First-principles data

HfTa2Ru (Immm) / DFT (r2SCAN) / mean Bader basin volume (Hf) 13.8 Å³ / mean Bader basin volume (Ta) 17.5 Å³ / mean Bader basin volume (Ru) 21.2 Å³
orthorhombic Ru3Ga2Al (Cmmm) / DFT (r2SCAN) / quadrupole coupling size (Al) 1.03 MHz / highest NQR line (Al) 0.309 MHz
trigonal GeGa4STe6 (P-3m1) / rVV10 / density of states within about 0.4 eV of the Fermi level 0.489 states/eV per atom
monoclinic K2LaHoS4 (P2/m) / r2SCAN+rVV10 / volume 26.9 Å³/atom
tetragonal RbSn2Cl5 (I4/mcm) / r2SCAN+rVV10 / highest mode slope -5.1 cm-1/GPa / highest mode Gruneisen parameter -0.33 / least Gruneisen parameter of modes from 50 cm-1 -0.45 / bulk modulus 17 GPa
tilasite (CaMg(AsO4)F), Mo_As, in the growth that favours it most / r2SCAN with HSE06 band edges / formation energy with Fermi level at valence band top (charge +1) -3.30 eV / formation energy with Fermi level at valence band top (charge 0) 1.25 eV / formation energy with Fermi level at valence band top (charge -1) 7.23 eV
Ba2YRu0.25Ir0.75O6 (Fm-3m), random alloy / DFT (r2SCAN) / volume 14.6 Å³/atom
Ti5Al2C3(0001) deposited on BiAlO3(11-20) / r2SCAN+rVV10 (remark: this method failed a lab check: work of separation) / work of separation 4.32 J/m²
rhombohedral Ca2TaWO6 (R3) / r2SCAN+U / sizes of spin moments (with spin-orbit coupling, W) 1.39 μB
KSrCrO4 (Pnma) / r2SCAN+U / effective density of valence states at 300 K 1e+20 per cm³ / distance to the next valence band of its spin 0.00 eV / distance to the valence top of the other spin 2.41 eV
Na2CuGaF6 (C2/m) / DFT (PBEsol) / mean electron effective mass 0.75 m_e
monoclinic Zn7BeTe8O32(021) surface (C2) / DFT (r2SCAN) / surface energy 0.83 J/m2
rhombohedral ordered Mg0.25Cd0.75S0.5Se0.5 (R-3m) / DFT (LDA) / density of states within about 0.2 eV of the Fermi level 0.091 states/eV per atom
monoclinic Na4CoBr6 (Cc) / r2SCAN+U+rVV10 / calculated least direct gap 3.34 eV
SrCmVO4 (Aem2) / hybrid DFT (HSE06) / calculated band gap 2.47 eV
trigonal Na2Nb4Mo2O17(0001) surface (P321), slab: large / the study of adsorption in HSE06 (starting from r2SCAN's structures) / adsorption energy of OH by HSE06 2.61 eV
rhombohedral Sr2PtCu3 (R-3m) / DFT (PBEsol) / phonon-limited resistivity at 300 K 41.6 μΩ cm
trigonal Ti2Co4Al3 (P-3m1) / DFT (PBEsol) / lowest optical phonon at the zone centre (negative if imaginary) 93.67 cm⁻¹
Zn0.629Sn0.371Se (F-43m), random solid solution / DFT (r2SCAN) (remark: The cell didn't keep the structure that is given, since its atoms moved up to 2.2 Å from their sites, so its values are those of a distorted form) / formation energy -0.57 eV/atom
rhombohedral Pb3Si5Ge8 (R3m) / PET-OMAD-S (machine-learned potential) / formation energy 0.19 eV/atom
orthorhombic PaTa2B3O12(031) surface (Fddd) / DFT (r2SCAN) / surface energy 0.72 J/m2
ZnIn2Te4 (I-4) / r2SCAN+rVV10, without spin-orbit coupling, over all directions / mean electron effective mass 0.16 m_e
rhombohedral Bi2NiGaO6 (R3), at 600 K / r2SCAN+U / cubic forces at classical thermal displacements percent of harmonic 24 / four phonon percent of heat carrying phonons scattering 10 / tunnelling percent of conductivity 27
tetragonal K2NaZnH5 (I4/mcm) / DFT (r2SCAN) / energy above hull 62 meV/atom / cohesive energy 2.03 eV/atom / density 1.95 g/cm³